Calculated properties

r2SCAN+SOC predicts that Ba3Pd2Zn4 [C2/m] has a volume of the conventional unit cell (Z = 2) of 488.6 Å³ and a volume per atom of 27.14 Å³.
DFT-LDA predicts that half-Heusler SnPdTi has a unit cell volume of 223.7 Å³ and a number of formula units Z of 4.
DFT (PBEsol) gives AuMgBa₂ [P4/mmm, No. 123] a unit cell volume of 137.5 Å³ and a number of atoms in the cell of 4.
r2SCAN meta-GGA predicts that WNaO₃ [Cmcm, No. 63] has a conventional cell volume of 941.6 Å³ and a number of formula units Z of 16.
DFT (PBEsol) gives GaAlNSb [Pmc21] a volume of the conventional unit cell of 145.2 Å³ and a number of atoms in the cell of 8.
DFT (PBE) gives AlIn₂PAs₂ [I4̄m2, No. 119] a unit cell volume of 318.4 Å³ and a number of atoms in the cell of 12.
DFT (PBE) predicts that ZrMgK₂O₄ [F4̄3m, No. 216] has a volume of the conventional unit cell (32 atoms) of 713.8 Å³.
r2SCAN meta-GGA predicts that InPd₅Ge [P4/mmm, No. 123] has a unit-cell volume of 112.9 Å³ and a number of atoms in the cell of 7.
HSE06 hybrid DFT predicts that TlSeO₃F [P2₁/m, No. 11] has a volume of the conventional unit cell of 195.3 Å³, a number of atoms in the cell of 12 and a volume per atom of 16.27 Å³.
DFT (PBEsol) predicts that C54 TiGe₂ [Fddd, No. 70] has a unit-cell volume (24 atoms) of 371.7 Å³.
r2SCAN meta-GGA predicts that HgTi₂N [P3̄m1, No. 164] has a cell volume V (Z = 2) of 115.0 Å³.
r2SCAN meta-GGA gives Mn₃CuLa₄P₃O₄Te [Pmm2, No. 25] a conventional cell volume of 303.0 Å³ and a number of atoms in the cell of 16.
r2SCAN meta-GGA predicts that V₂Zn₃O₈ [P2₁/c, No. 14] has a unit-cell volume (Z = 2) of 346.8 Å³ and a volume per atom of 13.34 Å³.
r2SCAN+rVV10 predicts that AgH2I3 [P-1] has a unit-cell volume of 344.3 Å³ and a number of formula units Z of 2.
r2SCAN+D3(BJ) gives Bi₂Sr₃S₄Te₂ [R3̄m, No. 166] a cell volume V (hexagonal axes, 33 atoms) of 970.6 Å³.
DFT-LDA predicts that β-GaSe [P6₃/mmc, No. 194] has a conventional cell volume (8 atoms) of 190.5 Å³ and a volume per atom of 23.81 Å³.
PET-MAD-S 1.6 (machine-learned potential) gives Fr₆Se₂IBr [P6̄m2, No. 187] a unit cell volume of 594.8 Å³ and a number of formula units Z of 1.
PET-MAD-S 1.6 (machine-learned potential) predicts that NbAg₂CuS₃Te [Cc, No. 9] has a unit cell volume (32 atoms) of 842.5 Å³.
r2SCAN meta-GGA predicts that Pt₁₀As₃Te₁₇ [P1̄, No. 2] has a volume of the unit cell (60 atoms) of 1492 Å³ and a volume per atom of 24.87 Å³.
MACE-MPA-0 (machine-learned potential) predicts that Rh2O3(II)-type Ga₂O₃ has a unit-cell volume (20 atoms) of 194.3 Å³.
DFT (PBEsol) predicts that NaAcPb2SeS3 [Immm] has a volume of the conventional unit cell of 428.1 Å³, a number of atoms in the cell of 16 and a volume per atom of 26.75 Å³.
r2SCAN+rVV10 gives AuLi₂Sb [F4̄3m, No. 216] a unit cell volume (Z = 4) of 277.6 Å³ and a volume per atom of 17.35 Å³.
vdW-DF-cx predicts that BiK [Pmma, No. 51] has a volume of the unit cell (Z = 2) of 136.2 Å³ and a volume per atom of 34.04 Å³.
r2SCAN meta-GGA predicts that SnTiRh₂ [I4/mmm, No. 139] has a conventional cell volume of 124.1 Å³ and a number of atoms in the cell of 8.